{"compound": "NaLiThN2", "space_group": "P-3m1", "method": "r²SCAN", "mass per unit volume [g/cm3]": 6.67, "cohesive energy (E_coh) [eV atom⁻¹]": 4.67}
{"compound": "orthorhombic ZrPtSi", "space_group": "Pnma, #62", "method": "PET-OMAD-S (machine-learned potential)", "compression modulus [GPa]": 178}